First-principles data

cubic double perovskite WCdSr₂O₆ (space group Fm3̄m) by r2SCAN meta-GGA → hydrostatic pressure coefficient of the energy gap -16.3 meV/GPa, computed band gap volume deformation potential 2.30 eV, computed hydrostatic deformation potential of the lowest direct gap (dE/d ln V) 2.00 eV, bulk modulus (K) 141 GPa
triclinic SnGaBa₂P (space group P1̄), neutral vacant Ga site, supercell size: 30 atoms, reference: pure elements by HSE06 hybrid DFT (remark: doubtful: it includes the strain energy of another functional's geometry) → energy of formation 1.4 eV
hexagonal CuSrOSe (space group P6₃mc) by r2SCAN meta-GGA → resistivity × MFP, worst axis 136 ×10⁻¹⁶ Ω m², transport spin polarisation -39 %
orthorhombic SnGeO₄ (space group Cmmm), Sn-site Tm, at the defect's most favorable μ limit by r²SCAN with HSE06 band edges (remark: further charges may be stable) → ΔHf (EF = E_VBM + Eg/2) 2.31 eV
Cs2PbCdO4 (space group I-4) by r2SCAN meta-GGA → energy above hull (E_hull) 50 meV per atom, cohesion energy 3.36 eV per atom, crystal density 6.17 g/cm3, E_form (SOC) -1.255 eV per atom
Cu2HgSnTeSe3 (space group Cm) by r²SCAN + spin-orbit coupling (remark: The undoped crystal's own electrons and holes change the coefficient by 10 μV/K or more up to 10²⁰ per cm³ at 300 K, up to 10²⁰ at 600 K and up to 10²⁰ at 900 K, and the second set's often at heavier doping and lower temperature too. Those values, of which some even have their sign reversed, hang on the overlap, and on giving electrons and holes the same relaxation time. r2SCAN can close a real gap) → thermoelectric power of the undoped crystal along its least conducting principal axis at 300 K -14 μV K⁻¹, thermoelectric power of the undoped crystal along its least conducting principal axis at 600 K -35 μV K⁻¹, thermoelectric power of the undoped crystal along its least conducting principal axis at 900 K -42 μV K⁻¹
Mn2Co3Ge (space group Cmmm) by r2SCAN meta-GGA → 3d-projected electron count per Mn site in the occupied bands 5.7, occupied Mn 3d band centre relative to EF -2.18 eV, 3d-projected electron count per Co site in the occupied bands 7.9, occupied Co 3d band centre relative to EF -1.82 eV, 4s-projected electron count per Ge site in the occupied bands 1.4, occupied Ge 4s band centre relative to EF -9.72 eV
tetragonal AuCu₂Pt₉ (space group P4/mmm) by r2SCAN meta-GGA → DOS at EF with SOC 0.84 per eV per atom
orthorhombic NpPdKSe₃ (space group Cmcm) by r²SCAN+rVV10 → occupied Np 5f band centre relative to EF -0.92 eV, 4p-projected electron count per Se site in the occupied bands 4.5, occupied Se 4p band centre relative to EF -2.71 eV
hexagonal Sc₄PbC₂Bi (space group P6̄m2) by r2SCAN meta-GGA → electronic density of states at the Fermi level N(EF) 0.43 per eV per atom
VO₂(M1) (space group P2₁/c) by r²SCAN+U → formation energy -2.5 eV per atom [measured: formation enthalpy = -342 kcal/mol for V2O4 (298 K)]
orthorhombic Pd₂GdGe (space group Pnma) by r2SCAN meta-GGA → electric field gradient Vzz at Gd 7.75 ×10²¹ V/m², electric field gradient asymmetry η at the gadolinium nucleus 0.75, magnitude of CQ(Gd) 238 MHz, highest zero-field quadrupole resonance frequency of the Gd nuclei 130 MHz, electric field gradient Vzz at Pd -6.01 ×10²¹ V/m², electric field gradient asymmetry η at the palladium nucleus 0.60
Tl2Cr2TiSe6 (space group C2/m) by r²SCAN+rVV10 → volume per atom 24 Å³/atom
BaAu2GeTe4 (space group I222) by r²SCAN+rVV10 → formation energy -0.6 eV per atom
KNa3TcO5 (space group C2/m) by r2SCAN meta-GGA → energy above hull (E_hull) 0.0 meV per atom, cohesion energy 4.24 eV per atom, crystal density 3.29 g/cm3
Sr2SnTe2S2 (space group P21/m), electrons by HSE06 + spin-orbit coupling → absolute Seebeck coefficient S(T = 900 K) at doping level N = 1e+18 cm⁻³ -538 μV K⁻¹, absolute Seebeck coefficient S(T = 900 K) at doping level N = 1e+19 cm⁻³ -374 μV K⁻¹, absolute Seebeck coefficient S(T = 900 K) at doping level N = 1e+20 cm⁻³ -190 μV K⁻¹, absolute Seebeck coefficient S(T = 900 K) at doping level N = 1e+21 cm⁻³ -72 μV K⁻¹
orthorhombic SnSr₂S₃F₂ (space group Pnma) by r2SCAN meta-GGA → hydrostatic pressure coefficient of the energy gap -1.5 meV/GPa, computed band gap volume deformation potential 0.07 eV, computed hydrostatic deformation potential of the lowest direct gap (dE/d ln V) 0.07 eV, bulk modulus (K) 49.7 GPa
film of TaN(100) (Fm3̄m) on Sr₂TiO₄(001) (I4/mmm) by r²SCAN+rVV10 → shortest nearest-neighbor distance across the interface 1.99 Å, interfacial dipole energy 1.62 eV
orthorhombic RhCa₂Sr (space group Pnma) by r2SCAN meta-GGA (remark: metallic, and in good metals electrons carry most of the heat) → bulk modulus divided by modulus of rigidity 2.24, longitudinal elastic wave velocity (vl) 3.58 km/s, vt 1.90 km/s, mean acoustic wave velocity 2.12 km/s, ΘD 200 K, κL,min 0.41 W/m·K
monoclinic YBa₅C₆ (space group C2/m), uniaxial strain ε = -0.75% along [010] by r2SCAN meta-GGA → mean density of states in a window of roughly ±0.4 eV centred on EF 1.080 states/eV per atom
hexagonal ZnMg₇ (space group P6̄m2) by HSE06 hybrid DFT → computed energy band gap 0.0 eV
monoclinic Cu₆BaTe₆Se (space group P2) by r2SCAN meta-GGA → 44 component of the elastic stiffness tensor in Voigt notation 26.8 GPa, 55 component of the elastic stiffness tensor in Voigt notation 32.0 GPa, 66 component of the elastic stiffness tensor in Voigt notation 27.9 GPa, 15 component of the elastic stiffness tensor in Voigt notation 0.9 GPa, 25 component of the elastic stiffness tensor in Voigt notation -3.3 GPa, 35 component of the elastic stiffness tensor in Voigt notation 2.6 GPa
Li5TaO5 (space group C2/m) by r2SCAN meta-GGA → hydrostatic pressure coefficient of the energy gap 10.5 meV/GPa, computed band gap volume deformation potential -1.12 eV, computed hydrostatic deformation potential of the lowest direct gap (dE/d ln V) 0.65 eV, bulk modulus (K) 107 GPa
monoclinic Ge₅Si₁₁ (space group Cm), (001) slab, terminated by half a layer of Ge, with Ge and Ge beneath, from the bulk band edges by r2SCAN meta-GGA → surface electron affinity (EA) 4.0 eV